Simulation summary

crystal, space group, theory, permittivity at 633 nm (ε1), permittivity at 633 nm (ε2)
tetragonal Ni₉GaAl₂, P4/mmm, DFT-r2SCAN, -13, 25
orthorhombic Ta₁₂Sn₃Bi, Pmmm, DFT-r2SCAN, 5.8, 28
tetragonal Ni₄RhCu₄, I4/mmm, DFT-r2SCAN, -13, 17
Ca2Zn2In, Cmmm, DFT-r2SCAN, -7.3, 6.6
CaFeRhC2, I-4m2, DFT-r2SCAN, 4.6, 15
orthorhombic Pd₂Au₂Sn, Imma, DFT-r2SCAN, -6.8, 14
rhombohedral ordered Ba₀.₇₅Ca₀.₂₅Pt₂, R3m, DFT-r2SCAN, 1.1, 29
monoclinic Ba₃Pd₄Bi₂, C2/m, r2SCAN+rVV10, 3.4, 13